Calculated properties

Nb on ZnSe(110)
functional: r²SCAN with HSE06 band edges
remark: this method failed a lab check: a barrier's change between two contacts on one III–V crystal; this method failed a lab check: a barrier's change between two nitrides or other such compounds on Si or Ge
Schottky barrier height for electrons: 0.70 eV
Schottky barrier height for holes: 1.59 eV

orthorhombic HfNiPd (Amm2, orthorhombic)
functional: r2SCAN
450 nm reflectance: 46 %
550 nm reflectance: 49 %
633 nm reflectance: 52 %
650 nm reflectance: 52 %

Hf5N4 (I4/m)
functional: r2SCAN
16 component of the elastic stiffness tensor in Voigt notation: 2.2 GPa

Ca0.5Pb0.5Zr0.5Sn0.5O3/Ba0.5Pb0.5TiO3 on NdScO3(001)
functional: a dielectric-dependent hybrid+SOC
remark: this method failed a lab check: barrier for electrons
conduction band offset (second layer relative to the first layer): -1.934 eV

orthorhombic LaPS (Pnma, orthorhombic), conduction electrons
functional: HSE06+SOC
S at carrier concentration 1e+18 cm⁻³ and T = 300 K: -352 μV/K
S at carrier concentration 1e+19 cm⁻³ and T = 300 K: -168 μV/K
S at carrier concentration 1e+20 cm⁻³ and T = 300 K: -44 μV/K

triclinic C20H20MnN2O8 (P-1, triclinic)
functional: r²SCAN+rVV10
minimum hydrogen–oxygen bond distance d_min: 0.98 Å
minimum hydrogen–carbon bond distance d_min: 1.08 Å
minimum carbon–oxygen bond distance d_min: 1.24 Å
minimum nitrogen–carbon bond distance d_min: 1.34 Å
nearest-neighbour C–C distance: 1.38 Å
minimum manganese–oxygen bond distance d_min: 2.16 Å

tetragonal Ba2CaO2F2 (I4/mmm, tetragonal)
functional: r²SCAN shifted to the HSE06 gap
refractive index perpendicular to the c axis at 589 nm: 1.76
nc(589 nm): 1.77

AgCuAl4 (R-3m)
functional: HSE12
DOS near EF (about ±0.2 eV): 0.234 states/eV per atom

monoclinic C10H15ClN4O4 (P21, monoclinic)
functional: r²SCAN+rVV10
electric field gradient (EFG) Vzz at chlorine nuclei: 33.9 ×10²¹ V/m²
electric field gradient asymmetry η at the chlorine nucleus: 0.05
magnitude of the Cl quadrupole coupling constant: 67.0 MHz
highest Cl NQR frequency: 33.5 MHz

glassy Al0.54Y0.32Sr0.14O1.43
functional: r²SCAN+rVV10
remark: a learned potential made the glass
density d: 3.97 g/cm^3

Mg on Ge(111)
functional: r²SCAN with HSE06 band edges
Schottky barrier height for electrons: 0.526 eV
Schottky barrier height for holes: 0.126 eV

Sc4GeSbSe2 (P2/m)
functional: r2SCAN
electric field gradient (EFG) Vzz at germanium nuclei: 0.48 ×10²¹ V/m²
electric field gradient asymmetry η at the germanium nucleus: 0.91
magnitude of the Ge quadrupole coupling constant: 2.26 MHz
highest Ge NQR frequency: 0.351 MHz
electric field gradient (EFG) Vzz at antimony nuclei: -1.17 ×10²¹ V/m²
electric field gradient asymmetry η at the antimony nucleus: 0.63

monoclinic Ac2CdCl8 (C2/m, monoclinic)
functional: r²SCAN+rVV10
mdh*: 8.4 m₀
Nv at 300 K: 6.1e+20 per cm³
splitting of the top two valence bands: 0.18 eV

hexagonal La5Bi3 (P63/mcm, hexagonal)
functional: r²SCAN+rVV10
electric field gradient (EFG) Vzz at bismuth nuclei: 13.0 ×10²¹ V/m²
electric field gradient asymmetry η at the bismuth nucleus: 0.78
magnitude of the Bi quadrupole coupling constant: 132 MHz
highest Bi NQR frequency: 20.9 MHz

monoclinic HfO2 (P21/c), Al on Hf's site next to Sn on Hf's site
functional: HSE06
M_tot (q = 0): 1 Bohr magnetons
M_tot (q = -1): 0 Bohr magnetons
M_tot (q = -3): 0 Bohr magnetons

rhombohedral SbGaCl6 (R-3, rhombohedral)
functional: r2SCAN
calculated direct gap Eg,dir: 2.580 eV

La2HfO5 (Pnma), at 300 K
functional: r2SCAN
third-order anharmonic force in classically sampled thermal configurations as a percent of the harmonic force: 14
percentage share of four-phonon interactions in the scattering of heat-conducting phonons: 4
percentage contribution of tunneling to thermal conductivity: 8

BaCu2V2O8 (I-42d)
functional: HSE06
highest Cu on-site moment magnitude within atom-centered spheres: 0.75 Bohr magnetons

Cu3FeSe4 (P-43m), Ga substituting for Fe, 1 in 4
functional: PBEsol
a-axis lattice constant: 5.430 Å
average nearest-neighbor distance at the 4-coordinate dopant site: 2.521 Å
relative change in volume per atom: -0.487 %

LiVCoAl (F-43m)
functional: HSE06
remark: without LO-TO splitting
highest phonon wavenumber at q = 0 (without LO–TO splitting): 547 cm-1

orthorhombic HfTi2Ir2In3 (Amm2, orthorhombic)
functional: r2SCAN
volume-normalized absorption cross section of a small nanosphere in water (400–700 nm): 12 μm²/μm³
volume-normalized absorption cross section of a small nanosphere in water (700–1350 nm): 3.3 μm²/μm³

monoclinic K2Ni(SO4)2·6H2O (P21/c, monoclinic)
functional: r²SCAN+U shifted to the HSE06 gap
n(0): 1.51
high-frequency relative permittivity: 2.28
refractive index n (λ = 589 nm): 1.52
birefringence in the long-wavelength limit: 0.013
birefringence (λ = 589 nm): 0.013
Abbe number: 83
experiment: refractive index = 1.505 (monoclinic, at 589 nm, greatest principal value), size of the birefringence = 0.0215 (monoclinic Tutton's salt, single crystal, at 589 nm)

orthorhombic BaPb3Se4 (Cmmm, orthorhombic)
functional: PBEsol
Voigt–Reuss–Hill shear modulus: 25.41 GPa
VRH-averaged elastic modulus E: 65.16 GPa
isotropic Poisson ratio (VRH): 0.282
speed of sound (longitudinal, polycrystalline): 3.361 km/s
polycrystalline transverse sound velocity: 1.851 km/s

tetragonal MgZr2Ni2 (P4/mbm, tetragonal)
functional: r2SCAN
nearest-neighbour Ni–Ni distance: 2.59 Å
minimum zirconium–nickel bond distance d_min: 2.68 Å
minimum magnesium–nickel bond distance d_min: 2.88 Å